DFT results

At the DFT (r2SCAN) level, monoclinic Li2O5Ti2 in C2/m shows a lithium electric field gradient (V_zz) of -0.136 ×10²¹ V/m², an EFG asymmetry (Li) of 0.91, a magnitude of the Li quadrupole coupling constant of 0.131 MHz, a max. NQR freq. (Li) of 0.074 MHz, a titanium electric field gradient (V_zz) of -2.83 ×10²¹ V/m² and an EFG asymmetry (Ti) of 0.98. At the DFT (r2SCAN) level, Lu2Zr2O7 in C2/m shows a lutetium electric field gradient (V_zz) of -16.7 ×10²¹ V/m², an EFG asymmetry (Lu) of 0.34, a magnitude of the Lu quadrupole coupling constant of 1413 MHz, a max. NQR freq. (Lu) of 299 MHz, a zirconium electric field gradient (V_zz) of -5.19 ×10²¹ V/m² and an EFG asymmetry (Zr) of 0.55. According to r2SCAN+rVV10, rhombohedral NaPaSe6Y2 in R3 has a sodium electric field gradient (V_zz) of 0.26 ×10²¹ V/m², an EFG asymmetry (Na) of 0.00, a magnitude of the Na quadrupole coupling constant of 0.663 MHz, a max. NQR freq. (Na) of 0.331 MHz, a protactinium electric field gradient (V_zz) of -4.50 ×10²¹ V/m² and an EFG asymmetry (Pa) of 0.00. At the DFT (r2SCAN) level, orthorhombic F6InPbTl in Imma shows a thallium electric field gradient (V_zz) of 4.10 ×10²¹ V/m², an EFG asymmetry (Tl) of 0.27, a lead electric field gradient (V_zz) of -21.9 ×10²¹ V/m², an EFG asymmetry (Pb) of 0.74, an indium electric field gradient (V_zz) of 13.7 ×10²¹ V/m² and an EFG asymmetry (In) of 0.08. According to DFT (r2SCAN), SnNb2O6 in R3m has a niobium electric field gradient (V_zz) of 7.35 ×10²¹ V/m², an EFG asymmetry (Nb) of 0.34, a magnitude of the Nb quadrupole coupling constant of 56.9 MHz and a max. NQR freq. (Nb) of 9.39 MHz. At the DFT (r2SCAN) level, orthorhombic Ge3PdY4 in Pmm2 shows a palladium electric field gradient (V_zz) of 10.7 ×10²¹ V/m², an EFG asymmetry (Pd) of 0.49, a magnitude of the Pd quadrupole coupling constant of 171 MHz and a max. NQR freq. (Pd) of 49.1 MHz. At the DFT (r2SCAN) level, Ba2InGa in P4/mmm shows a gallium electric field gradient (V_zz) of 0.01 ×10²¹ V/m². According to DFT (r2SCAN), β-Cu2O7P2 has a copper electric field gradient (V_zz) of -15.7 ×10²¹ V/m², an EFG asymmetry (Cu) of 0.04, a magnitude of the Cu quadrupole coupling constant of 83.6 MHz, a max. NQR freq. (Cu) of 41.8 MHz, a phosphorus electric field gradient (V_zz) of 6.33 ×10²¹ V/m² and an EFG asymmetry (P) of 0.30. According to DFT (r2SCAN), hexagonal B2DyRu3 in P6/mmm has a ruthenium electric field gradient (V_zz) of -6.75 ×10²¹ V/m², an EFG asymmetry (Ru) of 0.78, a magnitude of the Ru quadrupole coupling constant of 75.1 MHz, a max. NQR freq. (Ru) of 20.6 MHz, a boron electric field gradient (V_zz) of -0.17 ×10²¹ V/m² and an EFG asymmetry (B) of 0.00. At the r2SCAN+rVV10 level, monoclinic I2K in C2/m shows a potassium electric field gradient (V_zz) of 0.81 ×10²¹ V/m², an EFG asymmetry (K) of 0.28, a magnitude of the K quadrupole coupling constant of 1.18 MHz and a max. NQR freq. (K) of 0.596 MHz. According to DFT (r2SCAN), YRhGe in Pnma has an yttrium electric field gradient (V_zz) of 3.40 ×10²¹ V/m², an EFG asymmetry (Y) of 0.81, a rhodium electric field gradient (V_zz) of 5.08 ×10²¹ V/m², an EFG asymmetry (Rh) of 0.41, a germanium electric field gradient (V_zz) of 3.67 ×10²¹ V/m² and an EFG asymmetry (Ge) of 0.53. According to DFT (r2SCAN), trigonal Ni3PtS6Tl2 in P-3m1 has a sulfur electric field gradient (V_zz) of -5.58 ×10²¹ V/m², an EFG asymmetry (S) of 0.56, a magnitude of the S quadrupole coupling constant of 9.36 MHz and a max. NQR freq. (S) of 4.92 MHz. According to DFT (r2SCAN), orthorhombic GaHf6Zn5 in Immm has a gallium electric field gradient (V_zz) of -0.27 ×10²¹ V/m², an EFG asymmetry (Ga) of 0.56, a magnitude of the Ga quadrupole coupling constant of 1.11 MHz and a max. NQR freq. (Ga) of 0.580 MHz. According to DFT (r2SCAN), LaYNiPd in Amm2 has a lanthanum electric field gradient (V_zz) of -5.71 ×10²¹ V/m², an EFG asymmetry (La) of 0.36, a magnitude of the La quadrupole coupling constant of 28.4 MHz, a max. NQR freq. (La) of 6.01 MHz, an yttrium electric field gradient (V_zz) of -1.62 ×10²¹ V/m² and an EFG asymmetry (Y) of 0.80. At the DFT (r2SCAN) level, triclinic Co7FeRh2 in P-1 shows an iron electric field gradient (V_zz) of -1.21 ×10²¹ V/m², an EFG asymmetry (Fe) of 0.73, a rhodium electric field gradient (V_zz) of 0.65 ×10²¹ V/m² and an EFG asymmetry (Rh) of 0.44. According to DFT (r2SCAN), NiPdCuGa in I-4m2 has a nickel electric field gradient (V_zz) of 3.13 ×10²¹ V/m², an EFG asymmetry (Ni) of 0.00, a magnitude of the Ni quadrupole coupling constant of 12.2 MHz, a max. NQR freq. (Ni) of 6.12 MHz, a palladium electric field gradient (V_zz) of 4.70 ×10²¹ V/m² and an EFG asymmetry (Pd) of 0.00.